Simulation summary

chalcopyrite AgGaSe2 by r2SCAN+rVV10, harmonic → ratio of the lowest phonon gap's upper edge to its lower (1 if there is no gap) by r2SCAN 1.05, zero-point energy by r2SCAN 26.1 meV per atom, vibrational entropy at 298 K by r2SCAN 163.6 J/(mol K); vs experiment: standard entropy 159.6 J/(mol K) (298 K, EMF)
RhIrAl2 (space group Fm-3m) by PBEsol+DMFT → electronic heat capacity coefficient γ 3.500 mJ/(mol K²)
Ti2RhPdCu2Al2 (space group P-4m2, #115) by r2SCAN meta-GGA → energy above hull 21 meV/atom, cohesive energy 4.85 eV/atom, states at Fermi level 0.64 per eV per atom, unenhanced Sommerfeld coefficient 12.08 mJ/(mol K²), density 7.20 g/cm³
Ba6Si2I3Cl (space group C2/m, #12) by r2SCAN+rVV10 → energy above hull 42 meV/atom, cohesive energy 3.79 eV/atom, states at Fermi level 0.12 per eV per atom, unenhanced Sommerfeld coefficient 3.4 mJ/(mol K²), density 4.34 g/cm³, formation energy with spin-orbit coupling -1.398 eV/atom
La2YMnS5 (space group Cmc21) by r2SCAN meta-GGA → energy above hull 47 meV/atom, cohesive energy 5.49 eV/atom, states at Fermi level 0.28 per eV per atom, unenhanced Sommerfeld coefficient 5.85 mJ/(mol K²), density 4.74 g/cm³
Ti4BiSb (space group I4mm, #107) by r2SCAN meta-GGA → energy above hull 20 meV/atom, cohesive energy 4.31 eV/atom, states at Fermi level 0.52 per eV per atom, unenhanced Sommerfeld coefficient 7.38 mJ/(mol K²), density 7.26 g/cm³, formation energy with spin-orbit coupling -0.362 eV/atom
Hf4Ni4Si7 (space group I4/mmm, #139) by r2SCAN meta-GGA → energy above hull 11 meV/atom, cohesive energy 5.86 eV/atom, states at Fermi level 0.40 per eV per atom, unenhanced Sommerfeld coefficient 14.2 mJ/(mol K²), density 9.14 g/cm³, formation energy with spin-orbit coupling -0.747 eV/atom
NiPd2Pt (space group P4/mmm, #123) by r2SCAN meta-GGA → energy above hull 42 meV/atom, cohesive energy 4.66 eV/atom, states at Fermi level 0.78 per eV per atom, unenhanced Sommerfeld coefficient 7.36 mJ/(mol K²), density 13.81 g/cm³, formation energy with spin-orbit coupling -0.027 eV/atom
a-Al23.5Y20.8O34N21.7 by r2SCAN+rVV10 (remark: a learned potential made the glass) → vibrational entropy at 300 K 2.07 k_B per atom, zero-point energy 76.4 meV/atom
AlTiBO5 (space group P2_1/c, #14) by r2SCAN+U, quasi-harmonic to first order, at constant pressure, with the electrons' part, if any → heat capacity at constant pressure at 300 K by r2SCAN+U 123.2 J/(mol K)
LaY3Al4 (space group P4/mmm) by r2SCAN meta-GGA → energy above hull 63 meV/atom, cohesive energy 4.25 eV/atom, states at Fermi level 0.33 per eV per atom, unenhanced Sommerfeld coefficient 6.16 mJ/(mol K²), density 4.36 g/cm³
Sc6PdC4 (space group Cmcm, #63) by r2SCAN meta-GGA → energy above hull 61 meV/atom, cohesive energy 5.96 eV/atom, states at Fermi level 0.15 per eV per atom, unenhanced Sommerfeld coefficient 3.8 mJ/(mol K²), density 4.26 g/cm³
TiFe6Si6 (space group P6/mmm) by r2SCAN meta-GGA → energy above hull 18 meV/atom, cohesive energy 5.02 eV/atom, states at Fermi level 0.28 per eV per atom, unenhanced Sommerfeld coefficient 8.6 mJ/(mol K²), density 5.76 g/cm³
MnPd3Au2 (space group Cmmm, #65) by r2SCAN meta-GGA → energy above hull 18 meV/atom, cohesive energy 4.03 eV/atom, states at Fermi level 0.26 per eV per atom, unenhanced Sommerfeld coefficient 3.60 mJ/(mol K²), density 13.51 g/cm³, formation energy with spin-orbit coupling -0.301 eV/atom
Hf3In (space group Pm-3n, #223) by r2SCAN meta-GGA → lowest optical phonon at the zone centre (negative if imaginary) 78.78 cm⁻¹, mean linear thermal expansion coefficient at 300 K 9.034 10⁻⁶/K, mean Grüneisen parameter at 300 K 1.601, heat capacity at constant pressure at 300 K 100.72 J/(mol K), entropy at 298.15 K 170.12 J/(mol K)
Sc4Ag3Al (space group P4/mmm, #123) by r2SCAN meta-GGA → energy above hull 1 meV/atom, cohesive energy 3.86 eV/atom, states at Fermi level 0.66 per eV per atom, unenhanced Sommerfeld coefficient 12.48 mJ/(mol K²), density 5.56 g/cm³
B2 VRu (space group Pm-3m, #221) by PBEsol+DMFT → electronic heat capacity coefficient γ 10.050 mJ/(mol K²)
Mg2Fe3As (space group R-3m, #166) by r2SCAN meta-GGA → energy above hull 272 meV/atom, cohesive energy 3.44 eV/atom, states at Fermi level 0.79 per eV per atom, unenhanced Sommerfeld coefficient 11.22 mJ/(mol K²), density 5.54 g/cm³
NaNp2F8 (space group C2/m, #12) by r2SCAN+U → energy above hull 18 meV/atom, states at Fermi level 0.79 per eV per atom, unenhanced Sommerfeld coefficient 20.5 mJ/(mol K²), density 7.72 g/cm³, states at Fermi level with spin-orbit coupling 0.73 per eV per atom
LaNiSn (space group Pnma) by r2SCAN meta-GGA → isochoric heat capacity (50 K) 34.2 J/(mol K), isochoric heat capacity (100 K) 59.1 J/(mol K), isochoric heat capacity (200 K) 70.2 J/(mol K), isochoric heat capacity (298 K) 72.6 J/(mol K), isochoric heat capacity (600 K) 74.4 J/(mol K), isochoric heat capacity (1000 K) 74.7 J/(mol K)
Pt2In2Ga (space group Immm) by r2SCAN meta-GGA → energy above hull 95 meV/atom, cohesive energy 4.35 eV/atom, states at Fermi level 0.27 per eV per atom, unenhanced Sommerfeld coefficient 3.20 mJ/(mol K²), density 12.27 g/cm³, formation energy with spin-orbit coupling -0.527 eV/atom
BiGaO3 (space group R3c, #161) by r2SCAN, harmonic, at constant volume → harmonic heat capacity at 298 K by r2SCAN 101.0 J/(mol K)
Cu4AgCd2 (space group R-3, #148) by a learned potential, quasi-harmonic to first order, at constant pressure, without any electrons' part, on a structure that the potential relaxed and DFT didn't → heat capacity at constant pressure at 300 K by a learned potential 174.3 J/(mol K)
Mg2Rh (space group I4/mmm, #139) by r2SCAN meta-GGA → vibrational entropy (50 K) 6.6 J/(mol K), vibrational entropy (100 K) 24.0 J/(mol K), vibrational entropy (200 K) 59.1 J/(mol K), vibrational entropy (298 K) 84.9 J/(mol K), vibrational entropy (600 K) 134.7 J/(mol K), vibrational entropy (1000 K) 172.2 J/(mol K)